DFT results

Calculations on BaSrGa$_2$Al$_2$ intermetallic in P4mm with DFT-r2SCAN yield a wavelength of the dip in reflectivity of 430 nm and a reflectance at the dip minimum of 53 %.
Calculations on the sodium palladium hydride NaPdH$_2$ in P4/mmm with DFT-r2SCAN yield a wavelength of the dip in reflectivity of 660 nm and a reflectance at the dip minimum of 50 %.
With DFT-r2SCAN, we obtain for YBi2O4Te in P4/mmm a wavelength of the dip in reflectivity of 580 nm and a reflectance at the dip minimum of 12 %.
With DFT-r2SCAN, we obtain for Mg$_3$Pd$_2$Ga intermetallic in Fd$\bar{3}$m a wavelength of the dip in reflectivity of 740 nm and a reflectance at the dip minimum of 58 %.
Calculations on Sr$_3$Zn$_2$Ga$_3$ intermetallic in Cmcm with DFT-r2SCAN yield a wavelength of the dip in reflectivity of 400 nm and a reflectance at the dip minimum of 47 %.
Calculations on BaGa12Ge4 in Im-3 with DFT-r2SCAN yield a wavelength of the dip in reflectivity of 520 nm and a reflectance at the dip minimum of 65 %.
Calculations on RhAuBi$_4$ intermetallic in P4/mmm with r2SCAN+rVV10 yield a wavelength of the dip in reflectivity of 520 nm and a reflectance at the dip minimum of 56 %.
Calculations on LaMgPt$_2$ intermetallic in R$\bar{3}$m with DFT-r2SCAN yield a wavelength of the dip in reflectivity of 500 nm and a reflectance at the dip minimum of 44 %.
With DFT-r2SCAN, we obtain for the yttrium manganese nickel carbide YMnNiC$_2$ in I$\bar{4}$m2 a wavelength of the dip in reflectivity of 600 nm and a reflectance at the dip minimum of 47 %.
Calculations on MnCo$_5$ intermetallic in Cmmm with DFT-r2SCAN yield a wavelength of the dip in reflectivity of 700 nm and a reflectance at the dip minimum of 52 %.
Calculations on the hafnium ruthenium silicide Hf$_4$Ru$_7$Si$_6$ in Im$\bar{3}$m with DFT-r2SCAN yield a wavelength of the dip in reflectivity of 410 nm and a reflectance at the dip minimum of 49 %.
Calculations on MgRhZn$_2$ intermetallic in I4/mmm with DFT-r2SCAN yield a wavelength of the dip in reflectivity of 530 nm and a reflectance at the dip minimum of 41 %.
Calculations on BaGaSi in P-6m2 with DFT-r2SCAN yield a wavelength of the dip in reflectivity of 700 nm and a reflectance at the dip minimum of 33 %.
With DFT-r2SCAN, we obtain for LaScIr$_4$ intermetallic in F$\bar{4}$3m a wavelength of the dip in reflectivity of 540 nm and a reflectance at the dip minimum of 65 %.
With DFT-r2SCAN, we obtain for MgZn$_4$Al$_2$ intermetallic in I4/mmm a wavelength of the dip in reflectivity of 720 nm and a reflectance at the dip minimum of 77 %.
Calculations on ScMg3Zr3 in P63/m with DFT-r2SCAN yield a wavelength of the dip in reflectivity of 690 nm and a reflectance at the dip minimum of 56 %.
Calculations on V2MnFe in Fm-3m with DFT-r2SCAN yield a wavelength of the dip in reflectivity of 420 nm and a reflectance at the dip minimum of 48 %.
Calculations on BaRhPd2Ga4 in R-3m with DFT-r2SCAN yield a wavelength of the dip in reflectivity of 440 nm and a reflectance at the dip minimum of 32 %.
With DFT-r2SCAN, we obtain for Ti$_2$IrIn intermetallic in P4/mmm a wavelength of the dip in reflectivity of 440 nm and a reflectance at the dip minimum of 49 %.
Calculations on TiMn intermetallic in Pm$\bar{3}$m with DFT-r2SCAN yield a wavelength of the dip in reflectivity of 600 nm and a reflectance at the dip minimum of 44 %.
Calculations on Ba$_2$Ag$_2$In intermetallic in P4/mbm with DFT-r2SCAN yield a wavelength of the dip in reflectivity of 400 nm and a reflectance at the dip minimum of 43 %.
Calculations on Y$_3$ScCu$_4$ intermetallic in P4/mmm with DFT-r2SCAN yield a wavelength of the dip in reflectivity of 420 nm and a reflectance at the dip minimum of 31 %.
With DFT-r2SCAN, we obtain for LaTaRu$_2$ intermetallic in P4/mmm a wavelength of the dip in reflectivity of 490 nm and a reflectance at the dip minimum of 49 %.
With DFT-r2SCAN, we obtain for YScZn$_{17}$ intermetallic in R3m a wavelength of the dip in reflectivity of 600 nm and a reflectance at the dip minimum of 57 %.